Simulation summary

Calculations on La2MnNi3Si4 [P-4m2] with SevenNet-l3i5 (machine-learned potential) yield a cell volume V (10 atoms) of 162.7 Å³. With GGA-PBEsol, we obtain for SnTi2V [Cmcm] a cell volume (Z = 4) of 263.6 Å³ and a volume per atom of 16.47 Å³. With r²SCAN, we obtain for Au3CsK2Sb2 [R-3m] a unit-cell volume (hexagonal axes) of 776.2 Å³, a number of atoms in the cell of 24 and a volume per atom of 32.34 Å³. Calculations on CrF5Sc [C2/c] with r2SCAN+U+rVV10 yield a cell volume V (Z = 4) of 394.8 Å³.